{"formula": "monoclinic NaCl₂", "sg": "C2/m, monoclinic", "xc": "HISS", "remark": "doubtful: it relaxed to a cell whose proportions differ from the given one's by over 8%", "cell volume [Å³]": 326.0, "number of formula units Z": 4}
{"formula": "tetragonal V₂ZnPd₅", "sg": "I4/mmm, tetragonal", "xc": "r2SCAN meta-GGA", "cell volume (16 atoms) [Å³]": 233.4, "volume per atom [Å³]": 14.59}
{"formula": "orthorhombic AlB₄N₅", "sg": "Imm2, orthorhombic", "xc": "OFR2", "cell volume (20 atoms) [Å³]": 135.9, "volume per atom [Å³]": 6.794}
{"formula": "Ba3O2Se", "sg": "I4/mmm", "xc": "DFT-LDA", "cell volume (Z = 2) [Å³]": 311.0}
{"formula": "orthorhombic Rb₂AgCl", "sg": "Cmcm, orthorhombic", "xc": "GAM", "cell volume [Å³]": 659.9, "number of formula units Z": 4}
{"formula": "monoclinic GeSi₂N₄", "sg": "P2₁/m, monoclinic", "xc": "PET-MAD-S 1.6+D3(BJ) (machine-learned potential)", "cell volume (14 atoms) [Å³]": 152.7}
{"formula": "orthorhombic CrPt", "sg": "Pmma, orthorhombic", "xc": "DFT-LDA", "remark": "not the ground state; doubtful", "cell volume (4 atoms) [Å³]": 51.09, "volume per atom [Å³]": 12.77}
{"formula": "gamma-Ni", "xc": "DFT (PBEsol)", "cell volume [Å³]": 41.59, "number of atoms in the cell": 4}
{"formula": "orthorhombic In₁₄SnSb", "sg": "Amm2, orthorhombic", "xc": "r2SCAN meta-GGA", "cell volume [Å³]": 863.4, "number of formula units Z": 2}
{"formula": "monoclinic HgCdGa₃As₃Se₂", "sg": "Cc, monoclinic", "xc": "r2SCAN meta-GGA", "cell volume (Z = 4) [Å³]": 1002}
{"formula": "CsCl-type MgAu", "xc": "r2SCAN meta-GGA", "cell volume [Å³]": 34.86, "number of atoms in the cell": 2}
{"formula": "CsMo2F7", "sg": "P4/mmm", "xc": "r2SCAN meta-GGA", "cell volume [Å³]": 181.8, "number of formula units Z": 1}
{"formula": "trigonal MgZn₂Bi₂", "sg": "P3̄m1, trigonal", "xc": "PET-OMAD-S (machine-learned potential)", "cell volume [Å³]": 124.4, "number of atoms in the cell": 5, "volume per atom [Å³]": 24.88}
{"formula": "monoclinic GaAl₅P₅Sb", "sg": "Cm, monoclinic", "xc": "DFT (PBE)", "cell volume [Å³]": 533.0, "number of formula units Z": 2, "volume per atom [Å³]": 22.21}
{"formula": "orthorhombic K₂WOF₄", "sg": "Cmcm, orthorhombic", "xc": "r2SCAN meta-GGA", "cell volume [Å³]": 547.9, "number of atoms in the cell": 32}
{"formula": "monoclinic Sr₄Al₂Ge₂AsP", "sg": "Pm, monoclinic", "xc": "r2SCAN meta-GGA", "cell volume (10 atoms) [Å³]": 293.0, "volume per atom [Å³]": 29.30}
{"formula": "trigonal MgHg₂Te₃", "sg": "P3̄m1, trigonal", "xc": "r2SCAN meta-GGA", "cell volume [Å³]": 167.5, "number of formula units Z": 1}
{"formula": "orthorhombic HfZrTi₂Ge₄Si₄", "sg": "C222, orthorhombic", "xc": "r2SCAN meta-GGA", "cell volume (24 atoms) [Å³]": 385.0}
{"formula": "Hf2Ge", "sg": "I4/mcm", "xc": "PET-OMAD-S (machine-learned potential)", "cell volume (12 atoms) [Å³]": 226.1, "volume per atom [Å³]": 18.84}
{"formula": "tetragonal PtPdGe", "sg": "P4/nmm, tetragonal", "xc": "DFT (PBEsol)", "cell volume (Z = 2) [Å³]": 91.41}
{"formula": "monoclinic RuRhTe₄", "sg": "P2₁/c, monoclinic", "xc": "MACE-MPA-0 (machine-learned potential)", "cell volume [Å³]": 272.1, "number of formula units Z": 2, "volume per atom [Å³]": 22.67}
{"formula": "tetragonal HfSnO₄", "sg": "I4₁/amd, tetragonal", "xc": "MACE-MPA-0 (machine-learned potential)", "cell volume (24 atoms) [Å³]": 321.4}
{"formula": "MgAuAl", "sg": "F-43m", "xc": "r2SCAN meta-GGA", "cell volume [Å³]": 237.1, "number of atoms in the cell": 12, "volume per atom [Å³]": 19.76}
{"formula": "rhombohedral Mn₁₂Si₅", "sg": "R32, rhombohedral", "xc": "PET-OMat-S (machine-learned potential)", "cell volume (hexagonal axes, Z = 3) [Å³]": 594.8}
{"formula": "Ta6Mo5Mn", "sg": "Immm", "xc": "r2SCAN meta-GGA", "cell volume [Å³]": 395.5, "number of atoms in the cell": 24}
{"formula": "monoclinic In₂Ga₂PSbN₂", "sg": "Pm, monoclinic", "xc": "HSE06 hybrid DFT", "cell volume (Z = 1) [Å³]": 153.4}
{"formula": "orthorhombic La₂GaSi₅", "sg": "Amm2, orthorhombic", "xc": "HSE06 hybrid DFT", "cell volume [Å³]": 319.4, "number of atoms in the cell": 16}
{"formula": "hexagonal Th₃RuAl₃Si₂", "sg": "P6̄2m, hexagonal", "xc": "r2SCAN meta-GGA", "cell volume (9 atoms) [Å³]": 190.2}
{"formula": "orthorhombic ZrV₂C", "sg": "Cmcm, orthorhombic", "xc": "DFT (PBEsol)", "cell volume [Å³]": 199.8, "number of atoms in the cell": 16}
{"formula": "CaTiN2", "sg": "P63/mmc", "xc": "r²SCAN+rVV10", "cell volume (Z = 2) [Å³]": 91.12}
{"formula": "monoclinic KTa(AsO₄)₂", "sg": "C2/m, monoclinic", "xc": "r2SCAN meta-GGA", "cell volume (Z = 2) [Å³]": 380.6, "volume per atom [Å³]": 15.86}
{"formula": "cubic Cd₄Te₃S", "sg": "P4̄3m, cubic", "xc": "PET-MAD-S 1.6 (machine-learned potential)", "cell volume [Å³]": 260.7, "number of formula units Z": 1}